Compound & Space group & Theory & Result \\
\hline
Y2NpO6 & Immm & Boltzmann equation in r2SCAN+rVV10 & wave-like tunneling fraction of the lattice thermal conductivity at room temperature from the Boltzmann transport equation with r2SCAN 5.70 %; average phonon linewidth-to-frequency ratio at room temperature from the Boltzmann transport equation with r2SCAN 2.31 % \\
NiAl2S4 (nickel aluminum sulfide) & P4122 & DFT (r2SCAN) & highest lattice vibrational frequency 482 cm-1; ω_LO,max at Γ 475 cm-1; mean vibrational frequency 267 cm-1; Debye temperature from the mean phonon frequency 512 K; largest frequency gap in the phonon band structure 0 cm-1; zero-point vibrational energy 49.6 meV atom⁻¹ \\